Computed values

KBr [F-43m]
functional: PBEsol
cell volume: 386.4 Å³
number of formula units Z: 4
volume per atom: 48.30 Å³

Ce2Ni2Al3Si5 [Cm]
functional: PBEsol
cell volume V: 385.2 Å³
number of formula units Z: 2

ThOs2Si2 [I4/mmm]
functional: rev-vdW-DF2
unit-cell volume (Z = 2): 173.9 Å³
volume per atom: 17.39 Å³

V3NbFe2 [P4/mmm]
functional: SevenNet-l3i5 (machine-learned potential)
cell volume (Z = 1): 78.79 Å³
volume per atom: 13.13 Å³

La2Co3Ni [R-3m]
functional: PBEsol
unit cell volume (hexagonal axes): 276.7 Å³
number of formula units Z: 3

TiWCo4 [P-6m2]
functional: MACE-MPA-0 (machine-learned potential)
volume of the unit cell: 147.3 Å³
number of atoms in the cell: 12

CdAu2Zn [P4/mmm]
functional: PBEsol
unit cell volume: 67.43 Å³
number of formula units Z: 1

Ti3Co2Si3 [Cmcm]
functional: PBE
cell volume: 437.3 Å³
number of atoms in the cell: 32

Pb3Mg3SSe5 [P3m1]
functional: HSE06
unit cell volume: 291.2 Å³
number of atoms in the cell: 12

In2AlAsSb2 [P3m1]
functional: MACE-MPA-0 (machine-learned potential)
cell volume V (Z = 1): 190.1 Å³
volume per atom: 31.68 Å³

Mn2Pd3Cu [P4/mmm]
functional: MACE-MPA-0 (machine-learned potential)
remark: not the ground state
unit cell volume: 88.55 Å³
number of formula units Z: 1

Ba2CuNiGe6 [Amm2]
functional: HISS+SOC
cell volume V (20 atoms): 409.9 Å³

MgO [P42/mnm]
functional: PET-OMat-S (machine-learned potential)
volume of the unit cell (Z = 4): 102.2 Å³
volume per atom: 12.78 Å³

CaNi4SiP2 [P4/mmm]
functional: PET-OMat-S (machine-learned potential)
unit cell volume (8 atoms): 108.6 Å³

GaAlAs2 [P3m1]
functional: r2SCAN
unit cell volume: 182.5 Å³
number of atoms in the cell: 8

Ti2PtNiCu2Al2 [P-4m2]
functional: r2SCAN
volume of the unit cell (Z = 1): 108.8 Å³

W2Co5Mo [Cmmm]
functional: MACE-MPA-0 (machine-learned potential)
unit-cell volume (16 atoms): 197.5 Å³
volume per atom: 12.34 Å³

In4AlN5 [R3m]
functional: r2SCAN
unit cell volume (hexagonal axes, 30 atoms): 436.3 Å³

Ba3Ag2Bi4 [C2/m]
functional: HSE06
cell volume V (18 atoms): 646.2 Å³

GeSc2Se2Te2 [Imm2]
functional: LDA
unit-cell volume (Z = 2): 347.4 Å³

HgCdTe2 [R3m]
functional: HSE06
cell volume V (hexagonal axes, 12 atoms): 423.8 Å³
volume per atom: 35.32 Å³

Ga3B2NAs4 [R3m]
functional: r2SCAN
cell volume V (hexagonal axes, Z = 3): 499.9 Å³

FeCoAs2 [P21/m]
functional: r2SCAN
unit cell volume (Z = 2): 107.8 Å³

Na2LiN3O6 [Imm2]
functional: PBEsol
volume of the conventional unit cell: 295.2 Å³
number of atoms in the cell: 24